SiH/MoTeS heterobilayer by r²SCAN+rVV10 with HSE06 band edges (remark: this method failed a lab check: barrier for holes) → valence band lineup (MoTeS measured from SiH) -0.693 eV
PbBi2Te4/Bi2Te3 heterobilayer by r²SCAN+rVV10 with HSE06 band edges (remark: this method failed a lab check: barrier for holes) → valence band lineup (Bi2Te3 measured from PbBi2Te4) -0.039 eV
SiH/WSe2 heterobilayer by r²SCAN+rVV10 with HSE06 band edges (remark: this method failed a lab check: barrier for holes) → valence band lineup (WSe2 measured from SiH) 0.296 eV
MgAl2S4/MoTe2 heterobilayer by r²SCAN+rVV10 with HSE06 band edges (remark: this method failed a lab check: barrier for holes) → valence band lineup (MoTe2 measured from MgAl2S4) 0.935 eV
TeO2 on SnSe2 by r²SCAN+rVV10 with HSE06 band edges (remark: this method failed a lab check: barrier for holes) → valence band lineup (SnSe2 measured from TeO2) 0.131 eV
MoSTe/WSe2 heterobilayer by r²SCAN+rVV10 with HSE06 band edges (remark: this method failed a lab check: barrier for holes) → valence band lineup (WSe2 measured from MoSTe) -0.438 eV
PtSSe/W0.5Mo0.5S2 heterobilayer by r²SCAN+rVV10 with HSE06 band edges (remark: this method failed a lab check: barrier for holes) → valence band lineup (W0.5Mo0.5S2 measured from PtSSe) -0.019 eV
HfS2/WSTe heterobilayer by r²SCAN+rVV10 with HSE06 band edges (remark: unreliable, as it has next to no gap; this method failed a lab check: barrier for holes) → valence band lineup (WSTe measured from HfS2) 1.69 eV
W0.5Mo0.5S2/WTeS heterobilayer by r²SCAN+rVV10 with HSE06 band edges (remark: this method failed a lab check: barrier for holes) → valence band lineup (WTeS measured from W0.5Mo0.5S2) 0.046 eV
MoSTe/phosphorene heterobilayer by r²SCAN+rVV10 with HSE06 band edges (remark: this method failed a lab check: barrier for holes) → valence band lineup (phosphorene measured from MoSTe) -0.575 eV
MoTe2/SnS2 heterobilayer by r²SCAN+rVV10 with HSE06 band edges (remark: unreliable, as it has next to no gap; this method failed a lab check: barrier for holes) → valence band lineup (SnS2 measured from MoTe2) -2.25 eV
WSTe on MoSeS by r²SCAN+rVV10 with HSE06 band edges (remark: unreliable, as it has next to no gap; this method failed a lab check: barrier for holes) → valence band lineup (MoSeS measured from WSTe) -1.426 eV